Calculated properties

We ran vdW-DF2 on Si2HCl5 (P2_1/c) (at 0.5 GPa) and found that its hole effective mass mh* harmonically averaged over directions is 2.574 m₀.

When Cu2Se (Pn-3m) is calculated with WC, the c11 is 63.66 GPa, the c12 is 63.81 GPa and the c44 is -2.33 GPa.

When interstitial Al in SrAl2O4 (P21) (in the growth that favours it most) is calculated with r²SCAN with HSE06 band edges (remark: further charges may be stable), the formation energy for EF in the middle of the band gap is -0.35 eV.

We ran DFT (r2SCAN) on Ti3Ni4Zn (R-3m) and found that its colour parameter L* is 73, its a* value is -2, its color parameter b* is -5 and its C* is 6.

We ran BEEF-vdW on NaZnP (P-6m2) (remark: doubtful: the result may have an error that comes from the set-up or the analysis) and found that its GH is 15.53 GPa, its E_Hill is 41.42 GPa, its c11 is 112.5 GPa and its c12 is 68.61 GPa.

We ran DFT (LDA) on Cu5Al (Cmmm) and found that its density of electronic states g(E) within roughly 0.2 eV on either side of the Fermi level is 0.294 states/eV per atom.

We ran r²SCAN+rVV10 on C5H7N3O2S (P2_1/c) and found that its splitting of the top two valence bands is 0.00 eV.

We ran DFT (r2SCAN) on Cu4CdZnSn2S8 (P-42m) and found that its electron DOS effective mass is 0.10 m₀, its effective conduction band density of states (300 K) is 7.9e+17 cm⁻³, its energy separation between the two lowest conduction bands is 1.13 eV, its hole effective mass is 0.83 m₀, its m*_DOS,h is 1.9 m₀ and its effective valence band density of states (300 K) is 6.3e+19 cm⁻³.